First-principles data

GaZn$_5$Ag$_2$ (space group I4mm, #107)
functional: r²SCAN
average partial charge on silver by Bader partitioning: -0.29 e
average partial charge on zinc by Bader partitioning: 0.15 e
average partial charge on gallium by Bader partitioning: -0.15 e

HfZr5In2 (space group Pbam)
functional: r²SCAN
average partial charge on hafnium by Bader partitioning: 0.29 e
average partial charge on zirconium by Bader partitioning: 0.52 e
average partial charge on indium by Bader partitioning: -1.45 e

CsAsO$_3$ (space group P2$_1$/c, #14)
functional: r²SCAN
average partial charge on cesium by Bader partitioning: 0.91 e
average partial charge on arsenic by Bader partitioning: 2.75 e
average partial charge on oxygen by Bader partitioning: -1.22 e

TaVGaC (space group P-3m1)
functional: r²SCAN
average partial charge on tantalum by Bader partitioning: 1.28 e
average partial charge on vanadium by Bader partitioning: 1.25 e
average partial charge on gallium by Bader partitioning: -0.63 e
average partial charge on carbon by Bader partitioning: -1.90 e

Na4LiOsO6 (space group C2/m)
functional: r²SCAN
average partial charge on sodium by Bader partitioning: 0.87 e
average partial charge on lithium by Bader partitioning: 0.91 e
average partial charge on osmium by Bader partitioning: 2.75 e
average partial charge on oxygen by Bader partitioning: -1.19 e

Zr$_3$N (space group R$\bar{3}$c, #167)
functional: r²SCAN
average partial charge on zirconium by Bader partitioning: 0.66 e
average partial charge on nitrogen by Bader partitioning: -1.99 e

Sn$_2$Th (space group Cmcm, #63)
functional: r²SCAN
average partial charge on thorium by Bader partitioning: 1.51 e
average partial charge on tin by Bader partitioning: -0.75 e

NaV2O5 (space group Pmn21)
functional: r2SCAN+U
average partial charge on sodium by Bader partitioning: 0.90 e
average partial charge on vanadium by Bader partitioning: 2.22 e
average partial charge on oxygen by Bader partitioning: -1.07 e

C$_{12}$H$_{12}$NaO$_{12}$Y (space group C222$_1$, #20)
functional: r2SCAN+rVV10
average partial charge on sodium by Bader partitioning: 0.91 e
average partial charge on yttrium by Bader partitioning: 2.33 e
average partial charge on hydrogen by Bader partitioning: 0.36 e
average partial charge on carbon by Bader partitioning: 0.64 e
average partial charge on oxygen by Bader partitioning: -1.27 e

ScAgLi$_2$F$_6$ (space group R3, #146)
functional: r²SCAN
average partial charge on lithium by Bader partitioning: 0.92 e
average partial charge on silver by Bader partitioning: 0.79 e
average partial charge on scandium by Bader partitioning: 2.23 e
average partial charge on fluorine by Bader partitioning: -0.81 e

Al$_6$GaAg (space group P4/mmm, #123)
functional: r²SCAN
average partial charge on silver by Bader partitioning: -0.79 e
average partial charge on gallium by Bader partitioning: -0.50 e
average partial charge on aluminum by Bader partitioning: 0.21 e

RhIr2Al8 (space group Immm)
functional: r²SCAN
average partial charge on rhodium by Bader partitioning: -3.19 e
average partial charge on iridium by Bader partitioning: -5.21 e
average partial charge on aluminum by Bader partitioning: 1.70 e